{"compound": "Ba2Cd2As3", "space_group": "C2/m", "system": "negative charge carriers (e⁻)", "method": "r²SCAN with spin–orbit coupling", "remark": "The undoped crystal's own electrons and holes change the coefficient by 10 μV/K or more up to 10¹⁹ per cm³ at 600 K and up to 10¹⁹ at 900 K, and the second set's often at heavier doping and lower temperature too. Those values hang on the gap, and on giving electrons and holes the same relaxation time. r2SCAN usually makes a gap too narrow. HSE06 gives these bands a gap of 0.65 eV", "absolute Seebeck coefficient S(T = 600 K) at doping level N = 1e+18 cm⁻³ [μV K⁻¹]": -147, "absolute Seebeck coefficient S(T = 600 K) at doping level N = 1e+19 cm⁻³ [μV K⁻¹]": -291, "absolute Seebeck coefficient S(T = 600 K) at doping level N = 1e+20 cm⁻³ [μV K⁻¹]": -136, "absolute Seebeck coefficient S(T = 600 K) at doping level N = 1e+21 cm⁻³ [μV K⁻¹]": -18}
{"compound": "Mn5Ga2Si", "space_group": "I4/mmm", "method": "DFT (r2SCAN)", "mass density [g cm⁻³]": 7.14, "energy above the convex hull of competing phases [meV per atom]": 47, "cohesive energy (E_coh) [eV per atom]": 3.52, "density of states at the Fermi level [per eV per atom]": 0.45}
{"compound": "YCuAu4Zn2", "space_group": "R-3m", "method": "DFT (r2SCAN)", "energy width ΔE of the hyperbolic window [eV]": 0.00, "mean imaginary part of the interband dielectric function from 800 to 2500 nm": 41}
{"compound": "CoZrBr6", "space_group": "C2/c", "system": "T/K = 300", "method": "r²SCAN+U+rVV10", "lattice thermal conductivity (kL) [W m-1 K-1]": 1.1, "isotope-pure lattice thermal conductivity (LTC) [W m-1 K-1]": 1.1, "lattice thermal conductivity of a polycrystal with 100 nm grains [W m-1 K-1]": 0.91, "lattice component of thermal diffusivity [mm²/s]": 0.80, "volumetric heat capacity at constant volume [MJ/(m³ K)]": 1.38, "anharmonic phonon linewidth as a percentage of phonon frequency (weighted by heat capacity)": 4.1}
{"compound": "Mg(10-10) (P6_3/mmc) contact on TcP3(100) (Pnma)", "method": "r²SCAN+rVV10 with HSE06 band edges", "remark": "this method failed a lab check: a barrier's change between two metals on one substrate", "Schottky barrier to the conduction band [eV]": 0.32, "Schottky barrier to the valence band [eV]": 0.63}
{"compound": "Sr3Y2UN6", "space_group": "C2/m", "method": "r²SCAN shifted to the HSE06 gap", "calculated blueshift of the absorption onset from the bandgap [eV]": 0.08, "optical absorption edge at 10 μm⁻¹ (direct transitions only) [eV]": 2.59, "direct absorption coefficient at 589 nm [per μm]": 0.00, "ideal PCE at 0.5 μm absorber thickness (direct transitions only) [%]": 13.3}
{"compound": "Li4FeSnO6", "space_group": "C2", "method": "r²SCAN+U", "electron effective mass me* at 19° from c [m₀]": 3.6, "me* along b [m₀]": 3.7, "mn* at 19° to the bc-plane normal [m₀]": 6.4}
{"compound": "La4IrSn8", "space_group": "Pmm2", "method": "DFT (r2SCAN)", "total DOS at the Fermi energy calculated with SOC [per eV per atom]": 0.49}
{"compound": "PaNpZr2N4", "space_group": "P2/m", "method": "DFT (r2SCAN)", "first-neighbor distance r(Zr–N) [Å]": 2.28, "first-neighbor distance r(Pa–N) [Å]": 2.43, "first-neighbor distance r(Np–N) [Å]": 2.47}
{"compound": "LiNbO2", "space_group": "P63/mmc", "method": "DFT (r2SCAN)", "EFG tensor eigenvalue Vzz for Li [×10²¹ V/m²]": 0.032, "quadrupole asymmetry parameter for lithium": 0.00, "unsigned quadrupole coupling constant (QCC) of Li [MHz]": 0.031, "max. NQR freq. (Li) [MHz]": 0.016, "EFG tensor eigenvalue Vzz for Nb [×10²¹ V/m²]": 3.26, "quadrupole asymmetry parameter for niobium": 0.00}
{"compound": "NiV3O8", "space_group": "C2", "method": "r²SCAN+U", "net magnetization [Bohr magnetons per atom]": 0.0}
{"compound": "amorphous Sr0.6Be0.4O gate dielectric on GaN", "method": "r²SCAN with hybrid band edges", "remark": "a learned potential made the glass; this method failed a lab check: barrier for electrons", "conduction band offset (CBO, Sr0.6Be0.4O minus GaN) [eV]": 1.391}
{"compound": "TlFeSe2", "space_group": "C2/m", "method": "r²SCAN+rVV10", "rms vibrational amplitude of thallium along a single axis at T = 298 K [Å]": 0.216, "rms vibrational amplitude of iron along a single axis at T = 298 K [Å]": 0.132, "rms vibrational amplitude of selenium along a single axis at T = 298 K [Å]": 0.152}
{"compound": "amorphous Sb21In7Se72", "method": "r²SCAN+rVV10", "ρ [g cm⁻³]": 5.004, "average bond length [Å]": 2.605, "per-atom formation energy [eV per atom]": -0.159}
{"compound": "ordered Sn0.25Si0.375Ge0.375", "space_group": "Cm", "method": "PET-OMat-S (machine-learned potential)", "isotropic shear modulus μ (Hill approximation) [GPa]": 38.51, "aggregate Young's modulus Y (VRH) [GPa]": 94.29, "maximum phonon frequency at Γ (simulation cell) [cm⁻¹]": 361.4, "SnSi3–SnGe3 mixing energy (Imm2 endmembers as reference) [meV per atom]": 17.38, "νH": 0.224, "Vickers hardness predicted by an empirical model [GPa]": 5.815}
{"compound": "MgNi3CoMnO7", "space_group": "C2/m", "method": "hybrid DFT (HSE06)", "elastic modulus E at the HSE06 level [GPa]": 232, "modulus of rigidity from HSE06 [GPa]": 91, "B (HSE06) [GPa]": 172, "maximum directional Young's modulus [GPa]": 269}
{"compound": "MgCN2(01-12) (R-3m) grown on BiVO4(110) (C2/c)", "method": "r²SCAN+rVV10", "interface separation energy [J m-2]": 0.441, "minimum distance across the interface d_min [Å]": 2.20, "interfacial dipole energy [eV]": 0.415}
{"compound": "strontium gallate", "space_group": "P2_1", "system": "La_Sr, 2a site (0.2, 0, 0.04), most favorable growth conditions for the defect", "method": "r²SCAN with HSE06 band edges", "E_form (EF at midgap) [eV]": -0.83}
{"compound": "Bi2CuRuO6", "space_group": "P21/c", "method": "DFT (r2SCAN)", "energy above the ground-state hull [meV per atom]": 81, "cohesive energy (E_coh) [eV per atom]": 4.27, "mass density [g cm⁻³]": 9.06, "ΔEf with SOC [eV per atom]": -0.997}
{"compound": "Ibam Na3AgO2(001) on Cmc21 Bi2SiO5(100)", "method": "r²SCAN+rVV10 with HSE06 band edges", "valence-band edge of Na3AgO2 above that of Bi2SiO5 [eV]": 1.91}
{"compound": "Rb2AgInI4", "space_group": "P2/m", "method": "SCAN+rVV10", "E_form [eV per atom]": -1.1}
{"compound": "OsCl6", "space_group": "P-31m", "method": "r²SCAN+rVV10", "first-neighbor distance r(Os–Cl) [Å]": 2.28}
{"compound": "filled β-manganese Mo3Co2N (211) surface", "system": "Mo-terminated, with 2 Mo beneath", "method": "DFT (r2SCAN)", "work function φ [eV]": 4.0}
{"compound": "ZrCuSiAs-type LaMnAsO", "space_group": "P4/nmm", "system": "at 300 K", "method": "DFT (r2SCAN)", "ω at 50% κph accumulation (100 nm grains) [cm⁻¹]": 81, "ω at 90% κph accumulation (100 nm grains) [cm⁻¹]": 320}